First-principles data

WPd4 (#166) was studied in PET-OMat-S (machine-learned potential), where its volume of the unit cell (hexagonal axes, 15 atoms) equals 231.1 Å³.
3C-Ag was studied in EAM (force field), where its cell volume equals 68.42 Å³ and its number of atoms in the cell equals 4.
GeF4 (C2/c) was studied in HSE06+D3 (remark: doubtful: two programs disagree under rev-vdW-DF2), where its unit cell volume equals 313.5 Å³ and its number of atoms in the cell equals 20.
Within rVV10, HfSiCSn (#160) is found to have a unit-cell volume (hexagonal axes) of 214.4 Å³ and a number of formula units Z of 3.
Cd3N2 (P-3m1) was studied in optB88-vdW, where its unit-cell volume (Z = 1) equals 78.16 Å³.
Within r2SCAN meta-GGA, NbMn2B4 (#71) is found to have a unit cell volume of 124.0 Å³ and a number of atoms in the cell of 14.
ZnTe (P63/mmc) was studied in r2SCAN meta-GGA (remark: doubtful: it relaxed to a cell whose proportions differ from the given one's by over 8%), where its cell volume equals 121.0 Å³, its number of atoms in the cell equals 4 and its volume per atom equals 30.24 Å³.
Within DFT (PBEsol), PbTiS3 (#221) is found to have a unit cell volume of 104.0 Å³ and a number of formula units Z of 1.
SrAu4 (I4/mmm) was studied in r2SCAN meta-GGA, where its cell volume V (10 atoms) equals 219.4 Å³ and its volume per atom equals 21.94 Å³.
Sc2Sn7 (#59) was studied in r2SCAN meta-GGA, where its volume of the conventional unit cell equals 453.1 Å³ and its number of atoms in the cell equals 18.
SrRuFeP2 (#119) was studied in r2SCAN meta-GGA, where its unit cell volume (Z = 2) equals 174.9 Å³.
C2H8CdI2N4Se2 (P21/c) was studied in r2SCAN+D3(BJ), where its volume of the conventional unit cell equals 1230 Å³ and its number of formula units Z equals 4.